First-principles data

[DFT (r2SCAN)] CoNiPt intermetallic (P2/m, #10): net magnetic moment = 3.17 μB/formula unit
[DFT (LDA)] IrCo2 (C2/m): net magnetic moment = 3.12 μB per formula unit
[DFT (r2SCAN)] LiClO4·H2O (P1, #1): magnetic moment = 0.00 μB per formula unit
[TM] calcium manganese iron carbide CaMnFeC2 (Fdd2, #43) (remark: another spin order may be lower): magnetic moment = 0.69 μB per formula unit
[DFT (r2SCAN)] W7Mo intermetallic (R-3m, #166): magnetic moment = 0.00 μB/formula unit
[hybrid DFT (HSE06)] Sr8Al4TaNb3O24 (Pm-3m, #221): magnetic moment = 0.00 μB per formula unit
[r2SCAN+rVV10] Zn4TeSe3 (Pmm2): magnetic moment = 0.00 μB/formula unit
[DFT (r2SCAN)] Mn4Ti2O9F2 (C2/m, #12) (remark: another spin order may be lower): total spin moment = 16.00 μB per formula unit
[DFT (r2SCAN)] Mg2Ag3 (I4/mmm): total spin moment = 0.00 μB/formula unit
[r2SCAN+rVV10] silver tin tungsten selenide Ag32Sn7WSe32 (Cm, #8) (remark: the magnetic order is undecided): magnetic moment per formula unit = 1.97 μB
[r2SCAN+rVV10] rubidium mercury bromide RbHgBr3 (P4/mmm, #123): total magnetic moment = 0.00 μB/formula unit
[BEEF-vdW] TaMn2Ga intermetallic (Fm-3m, #225): magnetic moment = 1.99 μB per formula unit
[DFT (r2SCAN)] K2Na3B3 (P-4m2): magnetic moment per formula unit = 0.00 μB
[DFT (r2SCAN)] SrPbGeO5 (C2/c, #15): net moment per formula unit = 0.00 μB
[DFT (r2SCAN)] ZrWTeO8 (P1): net magnetic moment = 0.00 μB/formula unit
[DFT (r2SCAN)] LiHf2RuBi2 (P4/mmm): magnetic moment = 0.00 μB/formula unit
[DFT (r2SCAN)] Ta2Ti3C2N3 (P-6m2, #187) (remark: another spin order may be lower): total magnetic moment = 2.49 μB/formula unit
[DFT (r2SCAN)] fluorite cadmium(II) fluoride (Fm-3m, #225): net magnetic moment = 0.00 μB/formula unit
[DFT (r2SCAN)] ThAl2 intermetallic (P6/mmm, #191): total spin moment = 0.00 μB per formula unit
[HISS] FeI3 (R-3) (remark: other calculations of this phase find no net moment): total spin moment = 5.0 μB/formula unit
[hybrid DFT (HSE06)] VInPF6 (P3, #143) (remark: another spin order may be lower): net moment per formula unit = 3.00 μB
[r2SCAN+rVV10] MgIn2 intermetallic (P4/nmm, #129): total magnetic moment = 0.00 μB/formula unit
[DFT-PBE] vanadium borate (C2/c, #15): magnetic moment = 0.00 μB per formula unit
[PBEsol+SOC] cerium manganese copper silicide Ce2MnCuSi4 (Amm2, #38) (remark: another spin order may be lower): total spin moment = 1.2 μB/formula unit